At the optB88-vdW level, CGaNbTi (P-3m1, no. 164) shows a D(E) averaged from about 0.2 eV below to about 0.2 eV above EF of 0.348 states/eV per atom.

According to HSE06 + SOC, electrons in HfTiS4 (P2/m) has a maximum power factor divided by relaxation time at 300 K of 20 ×10¹⁰ W/(m K² s), a maximum power factor divided by relaxation time at 600 K of 57 ×10¹⁰ W/(m K² s) and a maximum power factor divided by relaxation time at 900 K of 89 ×10¹⁰ W/(m K² s).

According to DFT-r2SCAN, Li₃Mn₂PaSe₆ (C2/m, no. 12) has an electric field gradient Vzz at Mn of 0.31 ×10²¹ V/m², an asymmetry parameter η of the Mn EFG tensor of 0.23, a Mn NQCC (absolute value) of 2.50 MHz and a Mn NQR frequency ν_NQR (highest line) of 0.741 MHz.

According to r²SCAN and HSE06, Cr₄Cu₂MgS₈ (R-3m, no. 166) has a highest LO frequency of the IR-active modes of 420 cm-1.

At the r²SCAN+D3(BJ) level, Pt₂S₃Se₃Ti (Cm, no. 8) shows a lowest zone-center optical phonon frequency (negative if imaginary) of 42.86 cm-1.

At the DFT-HSE06 level, C₆H₄CuN₂O₁₀ (C2/c, no. 15) shows a calculated smallest direct gap of 3.00 eV.

According to r²SCAN+U, alluaudite Fe₃NaO₁₂P₃ has a Fe 3d electron count per atom (filled states) of 5.8, a mean energy of the filled iron 3d states measured from the valence band edge of -6.11 eV, a P 3p electron count per atom (filled states) of 1.0, a mean energy of the filled phosphorus 3p states measured from the valence band edge of -6.79 eV, an O 2p electron count per atom (filled states) of 5.1 and a mean energy of the filled oxygen 2p states measured from the valence band edge of -4.56 eV.

According to r²SCAN + SOC, electrons in the conduction band of BKLi₂O₃ (Pnma, no. 62) has a maximum power factor divided by relaxation time at 300 K of 3.2 ×10¹⁰ W/(m K² s), a maximum power factor divided by relaxation time at 600 K of 8.9 ×10¹⁰ W/(m K² s) and a maximum power factor divided by relaxation time at 900 K of 16 ×10¹⁰ W/(m K² s).

At the DFT-r2SCAN level, Fe substituting for W in hP12-B₂W (1 of 16 replaced) shows a ΔE_sub of 1.00 eV.

According to DFT-PBEsol, wurtzite InSb (P6₃mc, no. 186) (shear strain of +3% between the [0001] and [1-100] directions) has a lowest zone-center optical phonon frequency (negative if imaginary) of 27.85 cm-1.

According to MS-PBEl, Au₂ScSi₂Y (P3m1, no. 156) (remark: doubtful: the average over energy may be far from the value at the Fermi level itself, and can even change the other way) has a D(E) averaged from about 0.2 eV below to about 0.2 eV above EF of 0.470 states/eV per atom.

At the DFT-PBEsol level, BiPb₂SbTe₅ (P1, no. 1) shows an atomic volume of 34.2 Å³/atom.

At the DFT-r2SCAN level, ordered Na₀.₅Li₀.₅H (R-3m, no. 166) shows an electric field gradient Vzz at Na of -0.66 ×10²¹ V/m², an asymmetry parameter η of the Na EFG tensor of 0.00, a Na NQCC (absolute value) of 1.66 MHz, a Na NQR frequency ν_NQR (highest line) of 0.830 MHz, an electric field gradient Vzz at Li of 0.076 ×10²¹ V/m² and an asymmetry parameter η of the Li EFG tensor of 0.00.

According to DFT-r2SCAN, BIr₃Sm (Pm-3m, no. 221) ((001) biaxial strain, ε = -0.75%) has a calculated Eg of 0.00 eV.

According to r²SCAN with HSE06 band edges, Mn on Ti's site in TiSi2O6 (C2/c) (remark: further charges may be stable) has a PL FWHM (300 K, hole capture, initial charge -1) of 0.72 eV.

At the DFT-r2SCAN level, CNS₂Ti₄ (P-3m1, no. 164) shows an electric field gradient Vzz at C of 0.38 ×10²¹ V/m², an asymmetry parameter η of the C EFG tensor of 0.00, an electric field gradient Vzz at N of -0.10 ×10²¹ V/m², an asymmetry parameter η of the N EFG tensor of 0.00, a N NQCC (absolute value) of 0.051 MHz and a N NQR frequency ν_NQR (highest line) of 0.038 MHz.

At the DFT-r2SCAN level, La₂O₉W₂ (P-1, no. 2) shows an elastic stiffness constant C44 of 30.8 GPa, an elastic stiffness constant C55 of 44.1 GPa, an elastic stiffness constant C66 of 47.0 GPa, an elastic stiffness constant C14 of 4.1 GPa, an elastic stiffness constant C15 of -0.4 GPa and an elastic stiffness constant C16 of -11.5 GPa.

At the DFT-r2SCAN level, LaPbPd (P-62m, no. 189) shows a λe-ph of 0.19, a percentage of the electron-phonon coupling constant λ from the three lowest branches of 20 %, a critical temperature for superconductivity of 0.00 K, an anisotropic Tc of 0.00 K, an electronic heat capacity coefficient renormalised by electron-phonon coupling of 2.5 mJ/(K² mol of formula units) and a total density of states at EF (spin up + spin down) of 0.29 per eV per atom.

According to r²SCAN + SOC, AlIrNiTa (I-4m2, no. 119) has a m_orb(Ni) for M ∥ c of 0.047 Bohr magnetons, an orbital moment of Ta for a-axis magnetisation of -0.015 Bohr magnetons and an orbital moment of Ni for a-axis magnetisation of 0.034 Bohr magnetons.

At the r²SCAN + SOC level, holes in Sr2ZnF6 (Cmce) (remark: The holes are so heavy that they may hop rather than move in bands, which the calculation assumes) shows a maximum power factor divided by relaxation time at 300 K of 20 ×10¹⁰ W/(m K² s), a maximum power factor divided by relaxation time at 600 K of 24 ×10¹⁰ W/(m K² s) and a maximum power factor divided by relaxation time at 900 K of 26 ×10¹⁰ W/(m K² s).

At the r²SCAN+U level, ordered In₀.₅Ga₀.₅CrO₃ (R3, no. 146) shows a Pugh ratio (K/G) of 2.11, a vl of 7.59 km s⁻¹, a shear wave velocity of 4.09 km s⁻¹, a mean sound velocity vm of 4.56 km s⁻¹, a Debye temperature of 623 K and a minimum lattice contribution to the thermal conductivity of 1.8 W/m·K.

According to DFT-PBEsol, FeGeTa (Pnma, no. 62) has a G-modulus of 101 GPa and a Young's modulus E of 264 GPa.

According to DFT-r2SCAN, Al₃Ca₃NbO₁₄Si₂ (P321, no. 150) has a mean linear expansion coefficient α at 100 K of 4.1 10⁻⁶/K, a mean linear expansion coefficient α at 200 K of 6.6 10⁻⁶/K, a mean linear expansion coefficient α at 300 K of 8.0 10⁻⁶/K, a mean linear expansion coefficient α at 400 K of 8.8 10⁻⁶/K, a mean linear expansion coefficient α at 500 K of 9.2 10⁻⁶/K and a mean linear expansion coefficient α at 700 K of 9.7 10⁻⁶/K.

According to r²SCAN+rVV10, Al₂SSe₂ (Imm2, no. 44) has a linear pressure coefficient of Eg of -84.2 meV/GPa, a calculated band-gap deformation potential dE_g/d ln V of 2.99 eV, a calculated direct-gap volume deformation potential aV of 2.99 eV and a bulk modulus under hydrostatic loading of 35.5 GPa.